First-principles data

Task: estimate the r²SCAN+U result for monoclinic Ba3Sn2MoO9 (C2/m).
Answer: unit cell volume (30 atoms) 419.7 Å³ and volume per atom 13.99 Å³

Task: estimate the r²SCAN+rVV10 result for monoclinic BaP2 (P2_1/c).
Answer: unit-cell volume 479.3 Å³ and number of formula units Z 6

Q: What does MACE-MPA-0 (machine-learned potential) give for HfTaCoSi2 (I-4m2)?
A: The unit cell volume is 153.5 Å³, the number of formula units Z is 2 and the volume per atom is 15.35 Å³.

Task: estimate the r2SCAN meta-GGA result for Er3Cu4Si4 (Immm).
Answer: conventional cell volume 357.7 Å³ and number of atoms in the cell 22

Q: What does r2SCAN meta-GGA give for tetragonal thorium diantimonide (P4/nmm)?
A: The cell volume (6 atoms) is 179.1 Å³.

Q: What does SevenNet-l3i5+D3(BJ) (machine-learned potential) give for BiSb3Te6 (R3m)?
A: The unit cell volume (hexagonal axes, Z = 3) is 957.7 Å³ and the volume per atom is 31.92 Å³.

Q: What does GGA-PBEsol give for monoclinic Pd5Ge (C2/m)?
A: The volume of the unit cell is 174.9 Å³ and the number of formula units Z is 2.

Q: What does GGA-PBE give for rutile-type zinc difluoride?
A: The conventional cell volume (6 atoms) is 73.47 Å³.

Task: estimate the r²SCAN+rVV10 result for monoclinic KBiZnTe3 (P2_1/m).
Answer: unit cell volume 417.7 Å³ and number of atoms in the cell 12

Task: estimate the CHGNet 0.3.0 (machine-learned potential) result for orthorhombic Ru3PtPdNi (Pmm2).
Answer: unit cell volume 84.21 Å³ and number of atoms in the cell 6

Q: What does HISS give for orthorhombic Mo2Pb3Sb (Fmm2)?
A: The conventional cell volume (24 atoms) is 515.5 Å³ and the volume per atom is 21.48 Å³.

Q: What does MACE-MPA-0 (machine-learned potential) give for rhombohedral Zn2InGa3O8 (R-3m)?
A: The conventional cell volume (hexagonal axes) is 479.3 Å³ and the number of formula units Z is 3.

Q: What does r2SCAN meta-GGA give for GaAl3BP5 (R3m)?
A: The cell volume V (hexagonal axes) is 563.0 Å³, the number of formula units Z is 3 and the volume per atom is 18.77 Å³.

Q: What does DFT-LDA give for hexagonal SrCuGe (P-6m2)?
A: The unit cell volume (Z = 1) is 65.34 Å³.

Q: What does MS0 give for trigonal Ba2Au (P-3m1)?
A: The cell volume is 152.1 Å³ and the number of formula units Z is 1.

Q: What does r2SCAN meta-GGA give for trigonal Pd31Si12 (P321)?
A: The unit cell volume is 611.9 Å³ and the number of atoms in the cell is 43.

Q: What does PET-OMat-S (machine-learned potential) give for tetragonal CrCuTe2 (P4/mmm)?
A: The cell volume V is 88.25 Å³ and the number of atoms in the cell is 4.

Task: estimate the PET-OMat-S (machine-learned potential) result for orthorhombic Pb5S2Se3 (Immm).
Answer: conventional cell volume 576.8 Å³ and number of formula units Z 2

Task: estimate the GGA-PBEsol result for WTi2 (I4/mmm).
Answer: volume of the conventional unit cell (6 atoms) 96.15 Å³

Q: What does PET-OMat-S (machine-learned potential) give for Sc2MnGe2 (P4/mbm) (remark: not the ground state)?
A: The unit cell volume is 176.0 Å³, the number of formula units Z is 2 and the volume per atom is 17.60 Å³.

Task: estimate the r2SCAN meta-GGA result for cubic Ta3In (Pm-3n).
Answer: volume of the unit cell (8 atoms) 148.8 Å³ and volume per atom 18.60 Å³

Q: What does MACE-MPA-0 (machine-learned potential) give for monoclinic LiHf3O6 (Cm)?
A: The unit-cell volume (20 atoms) is 248.8 Å³.

Task: estimate the GGA-PBEsol result for trigonal Zn2SSe (P3m1).
Answer: cell volume V 166.2 Å³ and number of formula units Z 2

Q: What does r2SCAN meta-GGA give for Rb2AgInF6 (Fm-3m)?
A: The cell volume is 708.9 Å³ and the number of atoms in the cell is 40.

Task: estimate the r2SCAN meta-GGA result for trigonal Zr6N7Te2 (P-3m1).
Answer: unit cell volume 232.3 Å³ and number of formula units Z 1

Q: What does GGA-PBE give for orthorhombic Mg3OCl4 (Ima2)?
A: The cell volume is 983.7 Å³ and the number of atoms in the cell is 32.

Task: estimate the PET-MAD-S 1.6+D3(BJ) (machine-learned potential) result for tetragonal magnesia (P4_2/mnm).
Answer: unit-cell volume 97.68 Å³ and number of formula units Z 4

Task: estimate the MS2 result for tetragonal ordered Mg0.5Zn0.5O (P-4m2).
Answer: cell volume V (8 atoms) 94.57 Å³

Task: estimate the r²SCAN+rVV10 result for triclinic Y4Be4(BO4)[B3O8(OH)2](OH)6 (P1).
Answer: cell volume (40 atoms) 325.2 Å³

Task: estimate the rev-vdW-DF2 result for tetragonal ScAu2Sn (I4/mmm).
Answer: cell volume V 160.5 Å³ and number of formula units Z 2

Task: estimate the PET-OMat-S (machine-learned potential) result for tetragonal Fe3Mn (P4/mmm).
Answer: unit cell volume (4 atoms) 44.82 Å³

Q: What does r2SCAN meta-GGA give for tetragonal CaPt2GaSi (P4/nmm)?
A: The volume of the unit cell is 179.8 Å³ and the number of atoms in the cell is 10.